Task: estimate the DFT (r2SCAN) result for Co2FeGe4 (#12).
Answer: theoretical bandgap energy 0.00 eV

Q: What does r2SCAN+rVV10 give for InK2Rb3I6 (#12)?
A: The formation enthalpy is -1.49 eV atom⁻¹.

Q: What does DFT (r2SCAN) give for Ga2Ni3Tb (#191)?
A: The R(450 nm) is 46 %, the R(550 nm) is 60 %, the R(633 nm) is 64 % and the R(650 nm) is 63 %.

Task: estimate the hybrid DFT (HSE06) result for RbK2Rh3F12 (R-3m).
Answer: theoretical min. direct gap 3.34 eV, theoretical energy gap including spin-orbit interaction 3.17 eV and theoretical minimum vertical band gap in the presence of SOC 3.18 eV

Task: estimate the r2SCAN+rVV10 result for NpNaFr2Cl6 (#225).
Answer: magnetization M 0.40 μB/atom

Q: What does DFT (r2SCAN) give for the (0001) Ta2C surface (#166)?
A: The surface energy is 2.50 J/m².

Q: What does DFT (r2SCAN) give for Sr2PtSnO6 (P21/c) (at 600 K)?
A: The percentage ratio of third-order to harmonic forces under classical thermal sampling is 23, the Γ_4ph as a percentage of Γ_total for heat-carrying phonons is 16 and the percentage of lattice thermal conductivity from wave-like tunnelling is 31.

Task: estimate the DFT (r2SCAN) result for Ir4Nb3Ta (#51).
Answer: imaginary part of the dielectric constant due to interband transitions at 0.5 eV 84, imaginary part of the dielectric constant due to interband transitions at 0.75 eV 56, imaginary part of the dielectric constant due to interband transitions at 1 eV 42, imaginary part of the dielectric constant due to interband transitions at 1.25 eV 31, imaginary part of the dielectric constant due to interband transitions at 1.5 eV 24 and imaginary part of the dielectric constant due to interband transitions at 2 eV 23

Task: estimate the r2SCAN+rVV10 result for Ga2InAg3Se6 (#82).
Answer: volume per atom 25.5 A^3/atom

Q: What does DFT (r2SCAN) give for DyLiO2 (#62)?
A: The G is 65.3 GPa, the modulus of elasticity is 168 GPa, the ν is 0.28, the calculated density is 6.77 g cm⁻³, the B is 130 GPa and the universal elastic anisotropy index is 0.22.

Q: What does r2SCAN shifted to the HSE06 gap give for RbKN2O6 (#15)?
A: The index of refraction at 589 nm for light polarized 31° from the c-axis is 1.36, the index of refraction along b at a wavelength of 589 nm is 1.59 and the refractive index at 589 nm for light polarized at 51° to a is 1.61.

Q: What does r2SCAN+rVV10 give for monoclinic MgMoO4(110) deposited on tetragonal LaOF(100)?
A: The separation work is 0.751 J/m², the minimum atom–atom distance between film and substrate is 1.96 Å and the interfacial dipole is 1.29 eV.

Q: What does DFT (r2SCAN) give for Cs2S2O6 (P63mc) (remark: signs depend on the cell's orientation)?
A: The electronic contribution to the Pockels coefficient r13 is -0.15 pm/V, the electronic contribution to the Pockels coefficient r51 is -0.14 pm/V and the electronic contribution to the Pockels coefficient r33 is -0.02 pm/V.

Task: estimate the DFT (r2SCAN) result for HgLi4 (#87).
Answer: λ at the reflectance dip 410 nm and R at the reflectance dip 50 %

Task: estimate the DFT (PBEsol) result for antifluorite Mg2Ge (#225).
Answer: volume per atom 21.5 A^3/atom

Task: estimate the r2SCAN+U result for Co2YNaF8 (#65).
Answer: mh* (∥ a) 26 m₀

Task: estimate the PBEsol0 result for cubic TaKO3 (+2.4% axial strain along [001] at fixed cross-section).
Answer: theoretical bandgap energy 4.13 eV
Measurements on unstrained TaKO3 (perovskite, Pm-3m) find a band gap of 3.6 eV.

Task: estimate the DFT (r2SCAN) result for Rh9La3GeB2 (#164).
Answer: R(450 nm) 50 %, R(550 nm) 54 %, R(633 nm) 55 % and R(650 nm) 56 %

Task: estimate the r2SCAN + SOC result for electrons as charge carriers in SnAuHo (#216) (remark: The undoped crystal's own electrons and holes change the coefficient by 10 μV/K or more up to 10²⁰ per cm³ at 300 K, up to 10²⁰ at 600 K and up to 10²⁰ at 900 K, and the second set's often at heavier doping and lower temperature too. Those values hang on the overlap, and on giving electrons and holes the same relaxation time. r2SCAN can close a real gap. In the DFT code and without spin-orbit coupling, HSE06 gives these bands a gap of 0.21 eV).
Answer: thermoelectric power at 600 K and a carrier density of 1e+18 cm⁻³ -42 μV/K, thermoelectric power at 600 K and a carrier density of 1e+19 cm⁻³ -50 μV/K, thermoelectric power at 600 K and a carrier density of 1e+20 cm⁻³ -106 μV/K and thermoelectric power at 600 K and a carrier density of 1e+21 cm⁻³ -67 μV/K

Task: estimate the DFT (r2SCAN) result for W5P4 (#87).
Answer: per-atom electron population of the occupied W(5d) states 5.2, centre of gravity of the occupied W 5d states with respect to the Fermi energy -3.65 eV, per-atom electron population of the occupied P(3p) states 3.4 and centre of gravity of the occupied P 3p states with respect to the Fermi energy -4.94 eV

Q: What does rSCAN give for Ga3B3As4P2 (#156)?
A: The theoretical minimum direct band gap is 0.311 eV.

Q: What does r2SCAN+rVV10 give for C12H16Cl5N2Sb (#2)?
A: The per-atom electron population of the occupied N(2p) states is 3.0, the occupied N 2p band centre relative to the VBM is -7.03 eV, the per-atom electron population of the occupied H(1s) states is 0.6, the occupied H 1s band centre relative to the VBM is -6.29 eV, the per-atom electron population of the occupied Sb(5s) states is 1.9 and the occupied Sb 5s band centre relative to the VBM is -7.07 eV.

Q: What does DFT (r2SCAN) give for 4H-Cu?
A: The R(450 nm) is 63 %, the R(550 nm) is 71 %, the R(633 nm) is 71 % and the R(650 nm) is 71 %.

Q: What does DFT (r2SCAN) give for Rb2CsGeF7 (#127)?
A: The non-SOC r2SCAN band gap is 5.46 eV.

Q: What does r2SCAN+rVV10 give for ZnSnSi2O6 (#146)?
A: The onset energy of strong light absorption (abs. coeff. 10/μm) is 3.280 eV, the reflectivity R(λ = 589 nm) is 11.29 %, the real part of the complex refractive index at 589 nm is 2.012, the 589 nm extinction coefficient is 0.000, the real part of the complex refractive index at 193 nm is 1.706 and the 193 nm extinction coefficient is 0.547.

Task: estimate the hybrid DFT (HSE06) result for C10H10FNO3S (#2).
Answer: theoretical bandgap energy 2.49 eV

Task: estimate the DFT (r2SCAN) result for the (010) Tl11Cd2Cs5 surface (#38) (half a plane of Cs termination above half a plane of Cs and 2 Tl).
Answer: surface energy 0.26 J/m²

Q: What does hybrid DFT (HSE06) give for Si on Al's site next to Zn on Al's site in alpha-Al2O3 (R-3c) (remark: some electrons of Si_Al–Zn_Al(-4) may be the host's own; Si_Al–Zn_Al(-4) may not be converged)?
A: The metastable charge-state transition level (3−/4−) referenced to the VBM is 8.05 eV and the metastable charge-state transition level (3−/4−) under the CBM is 0.06 eV.

Q: What does DFT (r2SCAN) give for Sn2CoCu4Ag (#25) (under biaxial strain of +1% in the (010) plane)?
A: The a-axis lattice constant is 4.353 Å, the lattice parameter b is 5.577 Å, the c-axis length is 4.923 Å, the calculated density is 9.147 g cm⁻³, the average nearest-neighbor distance ⟨dNN⟩ is 2.611 Å and the minimum first-shell distance around Sn is 2.653 Å.

Task: estimate the r2SCAN+rVV10 result for Cs2AgCuBr4 (Fddd).
Answer: main component Vzz of the EFG tensor at Cu 1.30 ×10²¹ V/m², EFG asymmetry (Cu) 0.19, magnitude of CQ(Cu) 6.91 MHz, highest-frequency Cu NQR line 3.47 MHz, main component Vzz of the EFG tensor at Br 13.4 ×10²¹ V/m² and EFG asymmetry (Br) 0.98

Q: What does DFT (r2SCAN) give for Au10Zn6Ga (P-31m)?
A: The imaginary part of the dielectric constant due to interband transitions at 0.5 eV is 130, the imaginary part of the dielectric constant due to interband transitions at 0.75 eV is 65, the imaginary part of the dielectric constant due to interband transitions at 1 eV is 48, the imaginary part of the dielectric constant due to interband transitions at 1.25 eV is 28, the imaginary part of the dielectric constant due to interband transitions at 1.5 eV is 18 and the imaginary part of the dielectric constant due to interband transitions at 2 eV is 14.

Q: What does r2SCAN + SOC give for electrons in Cu2InAlSe4 (I-4) (remark: The undoped crystal's own electrons and holes change the coefficient by 10 μV/K or more up to 10¹⁸ per cm³ at 900 K, and the second set's often at heavier doping and lower temperature too. Those values hang on the gap, and on giving electrons and holes the same relaxation time. r2SCAN usually makes a gap too narrow. HSE06 gives these bands a gap of 1.42 eV)?
A: The thermoelectric power at 900 K and a carrier density of 1e+18 cm⁻³ is -303 μV/K, the thermoelectric power at 900 K and a carrier density of 1e+19 cm⁻³ is -186 μV/K and the thermoelectric power at 900 K and a carrier density of 1e+20 cm⁻³ is -76 μV/K.